Task: estimate the DFT-PBEsol result for potassium cadmium arsenide (KCd₂As₂) in I4/mmm.
Answer: cell volume V 245.5 Å³ and number of formula units Z 2

Q: What does DFT-r2SCAN give for cesium sodium ruthenium oxide (CsNaRuO₃) in Cmcm?
A: The conventional cell volume (Z = 4) is 386.6 Å³.

Task: estimate the DFT-r2SCAN result for β-Mg₂P₂O₇ in C2/m.
Answer: unit cell volume (Z = 2) 234.5 Å³

Q: What does HSEsol give for TlAg₁₃In₇Ga₇O₂₈ in P3?
A: The unit cell volume is 734.2 Å³ and the number of formula units Z is 1.

Task: estimate the DFT-PBEsol result for Ba2CoB6O12 in R-3.
Answer: cell volume V (hexagonal axes) 708.6 Å³ and number of atoms in the cell 63

Task: estimate the DFT-r2SCAN result for Sb₂O(SO₄)₂ in P4₁2₁2.
Answer: unit cell volume 769.1 Å³ and number of formula units Z 4

Task: estimate the DFT-PBEsol result for sodium gold carbide (NaAuC₂) in P4/mmm.
Answer: unit cell volume (Z = 1) 71.66 Å³

Q: What does WC give for CdHgSe2 in Cm?
A: The volume of the unit cell is 451.6 Å³ and the number of atoms in the cell is 16.

Task: estimate the DFT (LDA) result for CS₂ in Pnma.
Answer: volume of the unit cell 265.5 Å³ and number of atoms in the cell 12

Q: What does SevenNet-0+D3(BJ) (machine-learned potential) give for In₆Se₅S in Cm?
A: The volume of the unit cell (Z = 2) is 700.1 Å³ and the volume per atom is 29.17 Å³.

Task: estimate the DFT-PBEsol result for intermetallic Y₂ScIn₂ in P4/mbm.
Answer: volume of the unit cell (10 atoms) 264.3 Å³

Q: What does PET-OMat-S (machine-learned potential) give for copper zirconium phosphide (Cu₂ZrP₂) in P3̄m1?
A: The unit cell volume is 77.92 Å³ and the number of formula units Z is 1.